Calculated properties

Calculations on monoclinic CoNi3Ge4 (P21/m) with r2SCAN yield a net magnetization of 0.0 μ_B/atom.

Calculations on monoclinic In3S4 (C2/m) with r2SCAN yield a net magnetization of 0.0 μ_B/atom.

Calculations on V2Zr3S3Se7 (P3m1) with vdW-DF-C09 yield a net magnetization of 0.1 μ_B/atom.

With r2SCAN+U, we obtain for triclinic Ca2TaVO6 (P-1) a net magnetization of 0.0 μ_B/atom.

Calculations on tetragonal Ti5Zn4Ga (P4/mmm) with r2SCAN yield a net magnetization of 0.3 μ_B/atom.

With r2SCAN+U, we obtain for triclinic SrWF6 (P-1) a net magnetization of 0.0 μ_B/atom.

With r2SCAN, we obtain for CrCoP (P-62m) a net magnetization of 0.0 μ_B/atom.

Calculations on tetragonal CrZn3 (I4/mmm) (ferromagnetic (001) planes stacked antiferromagnetically) with HSE06 yield a net magnetization of 0.0 μ_B/atom.

With DSH, we obtain for cubic Ba2UNiO6 (Fm-3m) a net magnetization of 0.2 μ_B/atom.

Calculations on tetragonal MnPtNi2 (P4/mmm) with PBEsol yield a net magnetization of 1.2 μ_B/atom.

Calculations on trigonal KPrCdZnS4 (P3m1) with r2SCAN (remark: 4f moments left out) yield a net magnetization of 0.0 μ_B/atom.

With r2SCAN, we obtain for BaHg2As2 (Pnma) a net magnetization of 0.0 μ_B/atom.

Calculations on tetragonal Be2CO4 (I-42d) with r2SCAN yield a net magnetization of 0.0 μ_B/atom.

Calculations on La3NiSi3 (C2/m) with r2SCAN yield a net magnetization of 0.0 μ_B/atom.

Calculations on Sc2Te (Pnma) with r2SCAN yield a net magnetization of 0.0 μ_B/atom.

With r2SCAN+rVV10, we obtain for triclinic RbSnTe3 (P-1) a net magnetization of 0.0 μ_B/atom.

With r2SCAN+U, we obtain for monoclinic Ag5Cu2F12 (Cm) a net magnetization of 0.0 μ_B/atom.

With r2SCAN, we obtain for monoclinic La2UZrN4 (P2/m) a net magnetization of 0.0 μ_B/atom.

Calculations on orthorhombic MnNi5Pt6 (Cmmm) with r2SCAN yield a net magnetization of 0.9 μ_B/atom.

Calculations on Rb4AcNp3O12 (C2/m) with r2SCAN+U yield a net magnetization of 0.0 μ_B/atom.

Calculations on orthorhombic V3W3Cr2 (Immm) with r2SCAN yield a net magnetization of 0.0 μ_B/atom.

With PBEsol, we obtain for triclinic FeN4 (P-1) (-3% biaxial strain in (001), no Poisson relaxation) a net magnetization of 0.0 μ_B/atom.

Calculations on cubic Fe2PtGa (F-43m) with r2SCAN yield a net magnetization of 1.4 μ_B/atom.

With r2SCAN+U, we obtain for rhombohedral BaNi2V2O8 (R-3) a net magnetization of 0.0 μ_B/atom.